tetragonal Fe₂LaO₈Pa (I4̄m2, no. 119) by r2SCAN+U -> energy above hull (E_hull) 193 meV/atom, volumetric mass density 5.94 g/cm³, energy of formation including the spin-orbit interaction -2.569 eV per atom
GaSF (P3m1) by r2SCAN+rVV10 -> energy above hull (E_hull) 139 meV/atom, E_coh 3.95 eV per atom, volumetric mass density 3.51 g/cm³
triclinic C₉H₁₀N₂O₅ (P1̄, no. 2) by r2SCAN+rVV10 -> Bader partial charge averaged over C sites 0.66 e, Bader partial charge averaged over H sites 0.29 e, Bader partial charge averaged over O sites -1.24 e, Bader partial charge averaged over N sites -1.31 e
orthorhombic Fe₂Ge₄IrRuSr₂ (C222, no. 21) by BEEF-vdW -> ΔEf -0.38 eV per atom
La3ZnN (P4/mbm) by r2SCAN+rVV10 -> Re(ε) at 633 nm -5.1, imaginary part of the dielectric constant at a wavelength of 633 nm 17
Ba6Pt2Zn (P-31m) by r2SCAN -> V/N 46.9 A^3/atom
tetragonal ordered CdS₀.₅Se₀.₅ (I4₁/amd, no. 141), +0.75% isotropic strain within the (001) plane by r2SCAN -> frequency of the lowest Γ-point optical mode (negative values denote imaginary frequencies) 47.42 cm-1
GdV6Sn6 (P6/mmm) by r2SCAN -> Gd atomic magnetic moment μ(Gd) 7.17 Bohr magnetons
Ga4V2O11 (P21/c) by HSE06 -> calculated direct gap Eg^dir 4.23 eV
triclinic AuF₅Pd (P1̄, no. 2) by r2SCAN -> θCW -574 K
amorphous (SiO₂)₀.₇₈₈(Y₂O₃)₀.₂₁₂ by r2SCAN (remark: a learned potential made the glass) -> dielectric constant κ (static) 8.597
rhombohedral InS₄Sn₂(0001) slab (R3̄m, no. 166) by r2SCAN+rVV10 -> surface energy 0.16 J m-2
monoclinic Li₂Cr₂O₇·2H₂O (Cc, no. 9) by HSE06 -> calculated direct gap Eg^dir 4.31 eV, calculated SOC-corrected band gap 4.30 eV
monoclinic BeTe₂Zn (Cm, no. 8) by r2SCAN+rVV10 and r2SCAN (remark: signs depend on the cell's orientation) -> piezoelectric strain constant d11 -1.2 pC/N, piezoelectric strain constant d12 0.5 pC/N, piezoelectric strain constant d13 0.8 pC/N, piezoelectric strain constant d15 -1.0 pC/N, piezoelectric strain constant d24 2.8 pC/N, piezoelectric strain constant d26 1.6 pC/N
tetragonal BeGeLi₂S₄ (I4̄, no. 82), temperature: 300, grain: 20 by Boltzmann equation in the hybrid HSE06 -> average κL at room temperature (HSE06, BTE) 14.11 W/m-K, lowest principal lattice thermal conductivity (LTC) at room temperature from an HSE06 phonon BTE calculation 12.89 W/m-K, κL anisotropy (max/min) at room temperature from the HSE06 phonon BTE 1.28, average phonon linewidth-to-frequency ratio at room temperature from the Boltzmann transport equation with HSE06 0.90 %, relative coherence contribution to the lattice thermal conductivity at room temperature (BTE, HSE06) 1.00 %, orientation-averaged phonon thermal conductivity at room temperature for a crystallite size of 20 nm, calculated with the HSE06 hybrid functional 3.5 W/m-K
rhombohedral CdMg₆S₇ (R3m, no. 160) by PBEsol (remark: without LO-TO splitting) -> top zone-centre optical mode 410 cm-1
Au (110)/single-layer MoTe₂ junction by r2SCAN+rVV10 -> work of adhesion W_adh for rigid separation 0.895 J m-2, equilibrium interlayer distance deq 2.61 Å, WF of the contact 5.00 eV, change in vacuum level upon adsorption of the 2D material -0.777 eV
trigonal Mg₅Ni₈O₁₃ (P3, no. 143) by r2SCAN+U -> incompressibility 194 GPa
monoclinic BeSe₂TeZn₂ (Cm, no. 8) by PBEsol -> longitudinal wave velocity of the polycrystalline aggregate 4.455 km/s, polycrystalline transverse sound velocity 2.447 km/s, Debye characteristic temperature from elastic data 288.7 K
tetragonal BrInO₃Ra₂ (P4/nmm, no. 129) by r2SCAN shifted to the HSE06 gap -> direct-transition absorption onset at α = 1 × 10⁴ cm⁻¹ 3.40 eV, calculated energy difference ΔE (absorption onset minus band gap) 0.54 eV, direct-transition absorption onset at α = 10 × 10⁴ cm⁻¹ 4.15 eV, direct absorption coefficient at 589 nm 0.00 per μm, maximum theoretical PV efficiency for a 0.5-micrometer-thick absorber (direct absorption only) 1.4 %
Ca2HgO2I2 (C2/m), on the lattice of Ca2HgO2Br2 by HSE06 -> calculated Eg^dir 3.866 eV
tetragonal Cu₃Ga₄IrLa₂ (P4̄m2, no. 115) by r2SCAN (remark: metallic, and in good metals electrons carry most of the heat) -> bulk modulus divided by modulus of rigidity 2.88, longitudinal sound velocity vL 4.18 km/s, vt 2.03 km/s, mean sound velocity vm 2.29 km/s, Debye temperature 258 K, glass limit of κ_lat 0.66 W/m-K
trigonal Cl₉Cs₃LaNa₂ (P3̄m1, no. 164) by HSE06 -> calculated energy gap for one spin direction 6.65 eV
Ce7O12 (R-3) by r2SCAN+U -> Re(ε) at 633 nm 4.9, imaginary part of the dielectric constant at a wavelength of 633 nm 0.17
hexagonal platinum ditelluride (PtTe₂) (P6₃mc, no. 186), 2D sheet, layer count 4 by r2SCAN+D3(BJ) -> energy of cleavage 0.52 J m-2
triclinic AsGa₂In₄N₅ (P1, no. 1), Va_N (q = 0) (site 4 of 5), vs. pure elements, 24 atoms/cell by MACE-MPA-0 (machine-learned potential) -> formation enthalpy 0.47 eV
W₂B on an α-Ga₂O₃ (0001) substrate by r2SCAN with HSE06 band edges (remark: this method failed its lab check) -> barrier height ΦBn 0.94 eV, barrier height ΦBp 3.69 eV
rhombohedral Ba₂FN (R3̄m, no. 166), Va_N (q = 0), N-rich conditions by r2SCAN -> energy of formation with atoms fixed at their unrelaxed positions 2.70 eV
triclinic C₁₀H₁₆Br₃HgN (P1̄, no. 2) by r2SCAN+rVV10 -> ΔEf -0.18 eV per atom
orthorhombic AlB₄Ho (Cmmm, no. 65) by r2SCAN (remark: 4f levels left out) -> calculated bandgap 0.00 eV
monoclinic silicon(IV) sulfide (SiS₂) (P2₁/c, no. 14), n-type conduction by HSE06 + spin-orbit coupling -> largest ratio of power factor to scattering time at room temperature with a thermopower of at least 100 μV/K in magnitude 4.0 ×10¹⁰ W/(m K² s)
cubic LiPdSnY (F4̄3m, no. 216) by SCAN -> calculated bandgap 0.47 eV